Simulation summary

Task: estimate the HSE06 hybrid DFT result for Si_Y in a-O60Y40 (mean over sites) (remark: this method missed its lab check; a learned potential made the glass).
Answer: vertical trap level above the valence band edge for q = -1 → 0 1.68 eV and vertical trap depth below the conduction band edge for q = -1 → 0 3.55 eV

Task: estimate the HSE06 hybrid DFT result for interstitial C in amorphous HfO2 (mean over sites) (remark: this method missed its lab check; a learned potential made the glass).
Answer: vertical trap level above the valence band edge for q = +3 → +4 1.00 eV, vertical trap depth below the conduction band edge for q = +3 → +4 4.61 eV, vertical trap level above the valence band edge for q = +3 → +2 4.48 eV, vertical trap depth below the conduction band edge for q = +3 → +2 1.14 eV, vertical trap level above the valence band edge for q = +1 → +2 2.02 eV and vertical trap depth below the conduction band edge for q = +1 → +2 3.60 eV